Compound & Space group & experiment & Functional & Result \\
\hline
Sn₂CdI₄Br₂ & C2/m, monoclinic & - & r2SCAN+rVV10 & calculated electronic band gap 2.31 eV \\
BaZn3Si & I4mm & - & r²SCAN & c-axis resistivity–mean free path product 17.94 10⁻¹⁶ Ω m² \\
Au₂SbTe & R-3m, rhombohedral & - & r²SCAN & λ at the reflectance dip 520 nm; reflectivity at the dip 67 % \\
tetragonal WSi2 & I4/mmm & bulk modulus 222 GPa & revTPSS & K_0 241 GPa \\